DFT results

Calculations on LaAgAl3 in I4mm with r²SCAN yield a crystal density of 5.16 g cm⁻³, a formation energy with respect to competing phases of -29 meV/atom, an E_coh per atom of 3.98 eV per atom and an electronic density of states at the Fermi level N(EF) of 0.26 per eV per atom.
With r²SCAN, we obtain for CsSrF3 in R-3c a crystal density of 4.30 g cm⁻³, a formation energy with respect to competing phases of 15 meV/atom and an E_coh per atom of 4.69 eV per atom.